Simulation summary

* Ti2Ge3Si (C222_1): r2SCAN wavelength of the reflectance dip 540 nm, reflectivity at the dip 50 %
* Ca5GaAl4Si5 (P-6m2): r2SCAN wavelength of the reflectance dip 700 nm, reflectivity at the dip 34 %
* ZrPd5Ga2 (I4/mmm): r2SCAN wavelength of the reflectance dip 650 nm, reflectivity at the dip 48 %
* Mg5Ag6Sn (Cmmm): r2SCAN wavelength of the reflectance dip 580 nm, reflectivity at the dip 68 %
* ScPdCuAl (F-43m): r2SCAN wavelength of the reflectance dip 400 nm, reflectivity at the dip 29 %
* Sc4Rh3Ge (Pmmm): r2SCAN wavelength of the reflectance dip 470 nm, reflectivity at the dip 34 %
* SrNi2Si (P6_3/mmc): r2SCAN wavelength of the reflectance dip 600 nm, reflectivity at the dip 45 %
* Ti3PdZn2 (P4mm): r2SCAN wavelength of the reflectance dip 400 nm, reflectivity at the dip 43 %
* Hf3Pt12Ga (P4/mmm): r2SCAN wavelength of the reflectance dip 510 nm, reflectivity at the dip 53 %
* TiPdAuZn (F-43m): r2SCAN wavelength of the reflectance dip 460 nm, reflectivity at the dip 41 %
* Ti2MnFe3 (R-3m): r2SCAN wavelength of the reflectance dip 400 nm, reflectivity at the dip 49 %
* pentacopper silicide (Cu5Si) (P-62m): r2SCAN wavelength of the reflectance dip 420 nm, reflectivity at the dip 45 %
* Y3RhIr2Al2Sn (Amm2): r2SCAN wavelength of the reflectance dip 600 nm, reflectivity at the dip 44 %
* InGeTe (R-3m): r2SCAN+rVV10 wavelength of the reflectance dip 390 nm, reflectivity at the dip 38 %
* Sc2HfAu3 (Cmmm): r2SCAN wavelength of the reflectance dip 470 nm, reflectivity at the dip 28 %
* Y4Cu2AuZn (R-3m): r2SCAN wavelength of the reflectance dip 430 nm, reflectivity at the dip 34 %